Calculated properties

DyPdSb (P6$_3$mc) was studied in r2SCAN, where its resistivity times mean free path along worst axis equals 211 ×10⁻¹⁶ Ω m².
Within r2SCAN, Y$_2$InSn (P2$_1$/m) is found to have a resistivity times mean free path along worst axis of 48.9 ×10⁻¹⁶ Ω m².
Ca$_2$Ag$_7$ (Cmcm) was studied in r2SCAN, where its resistivity times mean free path along worst axis equals 18.6 ×10⁻¹⁶ Ω m².
Within r2SCAN, Mg4Pd2Sn5 (P2/m) is found to have a resistivity times mean free path along worst axis of 19.0 ×10⁻¹⁶ Ω m².
Within r2SCAN, Fe$_2$Pt$_3$Ag (P4/mmm) is found to have a resistivity times mean free path along worst axis of 14.5 ×10⁻¹⁶ Ω m² and a spin polarisation of current of 35 %.
Within r2SCAN, Hf2Zr7 (P-62m) is found to have a resistivity times mean free path along worst axis of 21.6 ×10⁻¹⁶ Ω m².
SrCu$_2$Au$_{10}$ (Fmmm) was studied in r2SCAN, where its resistivity times mean free path along worst axis equals 18.7 ×10⁻¹⁶ Ω m².
LaAu2Ga2 (I4/mmm) was studied in r2SCAN, where its resistivity times mean free path along worst axis equals 13.5 ×10⁻¹⁶ Ω m².
Within r2SCAN, FeNi$_5$Al$_2$ (Pbam) is found to have a resistivity times mean free path along worst axis of 20.4 ×10⁻¹⁶ Ω m² and a spin polarisation of current of 44 %.
Au$_5$Ga$_2$Al$_2$ (P$\bar{1}$) was studied in r2SCAN, where its resistivity times mean free path along worst axis equals 18.0 ×10⁻¹⁶ Ω m².
Within r2SCAN, ZrNb$_2$Ge (Cmcm) is found to have a resistivity times mean free path along worst axis of 34.6 ×10⁻¹⁶ Ω m².
Within r2SCAN, LaIr$_2$Zn$_2$B (P4/mmm) is found to have a resistivity times mean free path along worst axis of 36.4 ×10⁻¹⁶ Ω m².
Cu$_{15}$ZnAl$_4$ (P4/mmm) was studied in r2SCAN, where its resistivity times mean free path along worst axis equals 8.50 ×10⁻¹⁶ Ω m².
Within r2SCAN, Sc$_6$As$_2$P$_3$Te (C2/m) is found to have a resistivity times mean free path along worst axis of 42.4 ×10⁻¹⁶ Ω m².
Y$_3$RhPt$_2$In$_2$Sn (Amm2) was studied in r2SCAN, where its resistivity times mean free path along worst axis equals 28.0 ×10⁻¹⁶ Ω m².
Y$_5$Se$_6$ (C2/m) was studied in r²SCAN+rVV10, where its resistivity times mean free path along worst axis equals 24.0 ×10⁻¹⁶ Ω m².